Task: estimate the r2SCAN+rVV10 result for Co3PtSe8 (C2/m).
Answer: net moment 0.00 μB per atom

Task: estimate the DFT-r2SCAN result for ordered CoIn0.5Ga0.5 (P4/mmm).
Answer: net moment 0.00 μB per atom